Task: estimate the r2SCAN result for tetragonal RhPd6Ag (P4/mmm).
Answer: mean Bader effective charge QB of Rh 0.16 e, mean Bader effective charge QB of Pd -0.05 e and mean Bader effective charge QB of Ag 0.13 e